| formula | symmetry | theory | result |
|---|---|---|---|
| FeNi4Ir | Cmmm | r²SCAN | average atomic basin volume of iron from Bader analysis 9.5 Å3; average atomic basin volume of nickel from Bader analysis 10.7 Å3; average atomic basin volume of iridium from Bader analysis 16.6 Å3 |
| Nb4Co5Sb5 | I-4 | r²SCAN | average atomic basin volume of niobium from Bader analysis 14.8 Å3; average atomic basin volume of cobalt from Bader analysis 14.7 Å3; average atomic basin volume of antimony from Bader analysis 24.3 Å3 |